Compound	Space group	System	Theory	Longest distance from Co to its first shell of neighbours [Å]	Mean transverse strain [%]
Mn5Co6Ge	Immm, No. 71	uniaxially strained by -1% along [001]	GGA-PBEsol	2.452	0.277